Simulation summary

L12 AgCu3 (space group Pm-3m) was studied in PET-OMAD-S (machine-learned potential), where its lowest optical phonon frequency at Γ (imaginary shown as negative) equals 131.4 cm-1.